DFT results

| Formula | Space group | Method | Result |
|---|---|---|---|
| Hf6 N1 S1 | R-3 | r²SCAN | hafnium 5d density of states at the Fermi energy per eV per hafnium atom 0.44; nitrogen 2p density of states at the Fermi energy per eV per nitrogen atom 0.063; sulfur 3p density of states at the Fermi energy per eV per sulfur atom 0.034 |
| C2 Cl5 La4 | Immm | r²SCAN+rVV10 | lanthanum 5d density of states at the Fermi energy per eV per lanthanum atom 0.42; lanthanum 4f density of states at the Fermi energy per eV per lanthanum atom 0.034; carbon 2p density of states at the Fermi energy per eV per carbon atom 0.013; chlorine 3p density of states at the Fermi energy per eV per chlorine atom 0.027 |
| HfCo4Sn6 | I-42m | r²SCAN | hafnium 5d density of states at the Fermi energy per eV per hafnium atom 0.70; cobalt 3d density of states at the Fermi energy per eV per cobalt atom 0.75; tin 5s density of states at the Fermi energy per eV per tin atom 0.025; tin 5p density of states at the Fermi energy per eV per tin atom 0.19 |
| Al1 Cr4 V1 | F-43m | r²SCAN | vanadium 3d density of states at the Fermi energy per eV per vanadium atom 0.21; chromium 3d density of states at the Fermi energy per eV per chromium atom 0.51; aluminum 3p density of states at the Fermi energy per eV per aluminum atom 0.046 |
| Zr5AgPb3 | P63/mcm | r²SCAN | zirconium 4d density of states at the Fermi energy per eV per zirconium atom 1.26; silver 4d density of states at the Fermi energy per eV per silver atom 0.053; lead 6s density of states at the Fermi energy per eV per lead atom 0.015; lead 6p density of states at the Fermi energy per eV per lead atom 0.12 |
| VPd3Pt | Cmcm | r²SCAN | vanadium 3d density of states at the Fermi energy per eV per vanadium atom 1.48; palladium 4d density of states at the Fermi energy per eV per palladium atom 0.60; platinum 5d density of states at the Fermi energy per eV per platinum atom 0.65 |
| Hf3Ru5B2 | P4/mbm | r²SCAN | hafnium 5d density of states at the Fermi energy per eV per hafnium atom 0.45; ruthenium 4d density of states at the Fermi energy per eV per ruthenium atom 0.65; boron 2p density of states at the Fermi energy per eV per boron atom 0.20 |
| Ca2 Mg1 O1 Y1 | P4/mmm | r²SCAN | calcium 3d density of states at the Fermi energy per eV per calcium atom 0.43; yttrium 4d density of states at the Fermi energy per eV per yttrium atom 0.62; oxygen 2p density of states at the Fermi energy per eV per oxygen atom 0.013 |
| Bi1 Pu3 Se8 Tl3 | R-3m | r²SCAN+rVV10 | selenium 4p density of states at the Fermi energy per eV per selenium atom 0.056 |
| Cu1 Pb1 Tm1 | P6<sub>3</sub>mc | r²SCAN | thulium 5d density of states at the Fermi energy per eV per thulium atom 0.22; copper 3d density of states at the Fermi energy per eV per copper atom 0.033; lead 6s density of states at the Fermi energy per eV per lead atom 0.004; lead 6p density of states at the Fermi energy per eV per lead atom 0.074 |
| RuRh5Ga6 | Immm | r²SCAN | ruthenium 4d density of states at the Fermi energy per eV per ruthenium atom 0.26; rhodium 4d density of states at the Fermi energy per eV per rhodium atom 0.21; gallium 4s density of states at the Fermi energy per eV per gallium atom 0.035; gallium 4p density of states at the Fermi energy per eV per gallium atom 0.066 |
| Fe14 Ga1 Ge1 | Cmmm | r²SCAN | iron 3d density of states at the Fermi energy per eV per iron atom 0.48; gallium 4s density of states at the Fermi energy per eV per gallium atom 0.051; gallium 4p density of states at the Fermi energy per eV per gallium atom 0.23; germanium 4s density of states at the Fermi energy per eV per germanium atom 0.059; germanium 4p density of states at the Fermi energy per eV per germanium atom 0.23 |
| ZrTi2NiPd3As4 | Pm | r²SCAN | zirconium 4d density of states at the Fermi energy per eV per zirconium atom 0.18; titanium 3d density of states at the Fermi energy per eV per titanium atom 0.40; nickel 3d density of states at the Fermi energy per eV per nickel atom 0.19; palladium 4d density of states at the Fermi energy per eV per palladium atom 0.073; arsenic 4s density of states at the Fermi energy per eV per arsenic atom 0.004; arsenic 4p density of states at the Fermi energy per eV per arsenic atom 0.072 |
| Ga5 Rh1 Sc6 | Cmmm | r²SCAN | scandium 3d density of states at the Fermi energy per eV per scandium atom 0.47; rhodium 4d density of states at the Fermi energy per eV per rhodium atom 0.55; gallium 4s density of states at the Fermi energy per eV per gallium atom 0.039; gallium 4p density of states at the Fermi energy per eV per gallium atom 0.17 |
| Cl6 Cu2 Mn1 Na1 | C2/c | r²SCAN+U | copper 3d density of states at the Fermi energy per eV per copper atom 1.60; manganese 3d density of states at the Fermi energy per eV per manganese atom 0.18; chlorine 3p density of states at the Fermi energy per eV per chlorine atom 0.28 |
| Sr2InAl7 | P-4m2 | r²SCAN | strontium 4d density of states at the Fermi energy per eV per strontium atom 0.15; indium 5s density of states at the Fermi energy per eV per indium atom 0.066; indium 5p density of states at the Fermi energy per eV per indium atom 0.11; aluminum 3p density of states at the Fermi energy per eV per aluminum atom 0.16 |